First-principles data

| Crystal | Space group | Functional | Remark | Bulk elastic modulus [GPa] |
|---|---|---|---|---|
| Na2Zn2TeO6 | C2/m | DFT-r2SCAN | - | 89 |
| SrZrSi2O7 | P21/c | DFT-r2SCAN | - | 108 |
| CoAgAl2 | Cmme | EAM (force field) | doubtful: it relaxed to a cell whose proportions differ from the given one's by over 8% | 128 |
| Co2Ir3 | R-3m | DFT-r2SCAN | - | 299 |
| NbFeP | Pnma | DFT-r2SCAN | - | 265 |
| Sr3CdC4N8 | R-3m | PET-OMAD-S (machine-learned potential) | - | 65 |
| Ti4VCo3 | Pmmm | DFT-r2SCAN | - | 141 |
| V2GaSn2 | Cmce | DFT-r2SCAN | - | 100 |